DFT results

According to r2SCAN+rVV10, HgPt2I6 (Pc) has a volume of 36.2 Å³/atom.
According to r2SCAN+rVV10, ReF7 (rhenium heptafluoride) (P-1) has a lattice energy of 59.0 kJ/mol.
According to r2SCAN+D3(BJ), a freestanding sheet of InSb2S4Cl (C2/m) (2 layers) has a cleavage energy of 0.46 J/m2.
At the phonons alone in PBEsol, at 300 K level, ScCuBe4 (Cmmm) shows a mean free path of electrons at 300 K of 9.6 nm.
At the PBE+D3 level, B2 AuZn (+1% uniaxial strain along [111]) shows a density of states within about 0.2 eV of the Fermi level of 0.239 states/eV per atom, a mean Fermi velocity of 15.17 10⁵ m/s, a Drude plasma energy (mean over directions) of 9.403 eV, a Drude plasma energy (in the basal plane) of 9.377 eV, a Drude plasma energy (along c) of 9.454 eV and a resistivity times mean free path, ρλ (mean over directions) of 8.252 10⁻¹⁶ Ω m².
According to PW91, RbAuSe (Cmcm) has a calculated smallest direct gap of 1.910 eV.
At the the study of a defect (r2SCAN+rVV10, against HSE06's band edges) level, a Na-for-Pb substitution (Na(Pb)) in PbThTe3 (Pnma) shows a defect's formation energy in mid-gap, under the growth that favours it of 0.22 eV.
According to r2SCAN, Hf9Re4Fe (P6_3/mmc) has a volume of 19.0 Å³/atom.
According to r2SCAN+rVV10, B4O5S (P-1) has a formation energy of -2.19 eV/atom.
At the r2SCAN's bands with HSE06's correction to the gap (with spin-orbit coupling) level, SmAgSe2 (P3m1) (temperature: 300, carriers: holes, doping: 19) (remark: 4f levels left out) shows a calculated band gap with spin-orbit coupling of 2.32 eV.
According to r2SCAN, KHgAs (P4/nmm) has a formation energy of -0.34 eV/atom.
According to HSE06, CaTiF6 (calcium hexafluorotitanate) (R-3) has a calculated band gap of 7.15 eV.